Rb2BaCr2O8 (R-3m, #166), oxygen vacancy (V_O), multiplicity 6, Wyckoff letter c, fractional position 0, 0, 0.33
functional: r²SCAN with HSE06 band edges
remark: further charges may be stable
zero phonon line (hole capture at charge +1): 2.79 eV
relaxation energy (hole capture at charge +1): 0.75 eV
mean phonon energy (hole capture at charge +1): 82 meV
classical barrier to nonradiative capture (hole capture at charge +1): 1.38 eV
emission peak if radiative (hole capture at charge +1): 2.04 eV
emission width at 300 K (hole capture at charge +1): 0.61 eV

Bi2MoO6 (Pbca, #61)
functional: r²SCAN shifted to the HSE06 gap
calculated onset above band gap: 0.24 eV
onset of direct absorption at 10 per μm: 2.95 eV
direct absorption at 589 nm: 4.5 per μm
efficiency of an ideal solar cell 0.5 μm thick by direct absorption: 21.7 %